Computed values

RbCsSe (P4/nmm) was studied in GGA-PBEsol, where its lowest optical phonon at the zone centre (negative if imaginary) equals 31.65 cm⁻¹, its mean electronic relative permittivity equals 3.968 and its long-wavelength refractive index (mean over directions) equals 1.992.

Within GFN1-xTB (tight binding), GeSi3 (I-42d) is found to have a lowest optical phonon at the zone centre (negative if imaginary) of 94.21 cm⁻¹.

Re5Ga (Cmmm) (+3% biaxial strain in the (100) plane) was studied in r²SCAN, where its lowest optical phonon at the zone centre (negative if imaginary) equals 48.77 cm⁻¹.

Within GFN1-xTB (tight binding), SnGeSi (P3m1) (under biaxial strain of -1% in the (0001) plane) is found to have a lowest optical phonon at the zone centre (negative if imaginary) of 29.54 cm⁻¹.

Within r²SCAN, In5As3SO2 (Pmm2) (-0.8% axial strain in the [100] direction) is found to have a lowest optical phonon at the zone centre (negative if imaginary) of -25.85 cm⁻¹.

Al4CuCo3 (P4/mmm) was studied in SevenNet-0 (machine-learned potential), where its lowest optical phonon at the zone centre (negative if imaginary) equals 86.17 cm⁻¹.

AlGa2In2As5 (I-4m2) (under biaxial strain of -1.6% in the (001) plane) was studied in r²SCAN, where its lowest optical phonon at the zone centre (negative if imaginary) equals 48.31 cm⁻¹.

Within HSE, Sc4Sb3Se (Pm-3m) is found to have a lowest optical phonon at the zone centre (negative if imaginary) of 69.03 cm⁻¹.

Within WC, Na4ZnAs2 (R-3m) (-2.4% biaxial strain in the (0001) plane) is found to have a lowest optical phonon at the zone centre (negative if imaginary) of 36.69 cm⁻¹.

Within PET-OMat-S (machine-learned potential), AlGaNAs (R3m) is found to have a lowest optical phonon at the zone centre (negative if imaginary) of 57.90 cm⁻¹.

Within DFT-LDA, ScBiS (P4/nmm) (remark: doubtful) is found to have a lowest optical phonon at the zone centre (negative if imaginary) of -92.11 cm⁻¹.

W2Ti2C3 (I4/mmm) was studied in GGA-PBEsol, where its lowest optical phonon at the zone centre (negative if imaginary) equals 131.9 cm⁻¹, its resistivity from phonons at 300 K (in the basal plane) equals 29.51 μΩ cm, its resistivity from phonons at 300 K (along c) equals 47.89 μΩ cm, its electron-phonon coupling constant λ equals 0.647 and its electrons' mean free path at 300 K equals 3.285 nm.

SeO2 (P212121) was studied in r²SCAN, where its lowest optical phonon at the zone centre (negative if imaginary) equals 44.73 cm⁻¹.

Within HSE, ZrCaO3 (R3c) is found to have a lowest optical phonon at the zone centre (negative if imaginary) of 177.1 cm⁻¹.

Within GGA-PBEsol, Ge3Si7 (Imm2) (-0.5% uniaxial strain along [010]) is found to have a lowest optical phonon at the zone centre (negative if imaginary) of 75.98 cm⁻¹.

Ta4CN (P-3m1) was studied in GGA-PBEsol, where its lowest optical phonon at the zone centre (negative if imaginary) equals 70.77 cm⁻¹, its resistivity from phonons at 300 K (in the basal plane) equals 18.50 μΩ cm, its resistivity from phonons at 300 K (along c) equals 13.61 μΩ cm, its electron-phonon coupling constant λ equals 0.437 and its electrons' mean free path at 300 K equals 7.438 nm.

Within SOGGA, Hg5SSeTe3 (R3m) (-2% axial strain in the [0001] direction) is found to have a lowest optical phonon at the zone centre (negative if imaginary) of 13.29 cm⁻¹.

Mg2BN2Cl (C2/c) (cell parameters taken from Mg2BN2Br) was studied in HSE, where its lowest optical phonon at the zone centre (negative if imaginary) equals 67.00 cm⁻¹.

Hg4Zn2Se3S3 (P1) was studied in Stillinger-Weber (force field), where its lowest optical phonon at the zone centre (negative if imaginary) equals 55.85 cm⁻¹.

Within GGA-PBEsol, NbHfGe2 (Imm2) is found to have a lowest optical phonon at the zone centre (negative if imaginary) of 64.21 cm⁻¹.

SnZrS2Te2 (P3m1) (-0.75% axial strain in the [11-20] direction) was studied in r²SCAN+D3(BJ), where its lowest optical phonon at the zone centre (negative if imaginary) equals 21.01 cm⁻¹.

Within GAM, Hg3CdSe2Te2 (Cmm2) is found to have a lowest optical phonon at the zone centre (negative if imaginary) of 10.11 cm⁻¹.

Within PET-OMat-S (machine-learned potential), Sn4Ni3 (C2/m) (P = 10 GPa) is found to have a lowest optical phonon at the zone centre (negative if imaginary) of 101.9 cm⁻¹.

Within MACE-MPA-0+D3(BJ) (machine-learned potential), Hg2GeTe4 (I-4) (shear strain of +1.12% between the [001] and [100] directions) is found to have a lowest optical phonon at the zone centre (negative if imaginary) of 31.60 cm⁻¹.

B4N2PAs (R3m) (+2.4% uniaxial strain along [11-20], other dimensions held) was studied in SevenNet-l3i5 (machine-learned potential), where its lowest optical phonon at the zone centre (negative if imaginary) equals 137.6 cm⁻¹.

Within CHGNet 0.3.0 (machine-learned potential), Zn3HgTe4 (Amm2) is found to have a lowest optical phonon at the zone centre (negative if imaginary) of 18.19 cm⁻¹.

Within PET-OMat-S+D3(BJ) (machine-learned potential), CuAu-I ordered GaInAs2 (ε = +3% along [001], all other strain components zero) is found to have a lowest optical phonon at the zone centre (negative if imaginary) of 53.29 cm⁻¹.

Within GGA-PBEsol, TiSiC2 (P-4m2) is found to have a lowest optical phonon at the zone centre (negative if imaginary) of 255.5 cm⁻¹, a mean lattice thermal conductivity at 300 K of 80.89 W/(m K), a lattice thermal conductivity across the c axis at 300 K of 96.94 W/(m K) and a mean lattice thermal conductivity at 300 K with a single isotope of each element of 87.75 W/(m K).

Within r²SCAN+rVV10, TiSnO3 (P21/m) (under biaxial strain of -1.2% in the (010) plane) is found to have a lowest optical phonon at the zone centre (negative if imaginary) of 48.09 cm⁻¹.

Within r²SCAN, GeSe2 (P41212) is found to have a lowest optical phonon at the zone centre (negative if imaginary) of 32.54 cm⁻¹.

Cd3Ir2 (P-3m1) was studied in GGA-PBEsol, where its lowest optical phonon at the zone centre (negative if imaginary) equals 77.42 cm⁻¹.

Within PET-OMat-S (machine-learned potential), SnScN (P-6m2) is found to have a lowest optical phonon at the zone centre (negative if imaginary) of -34.02 cm⁻¹.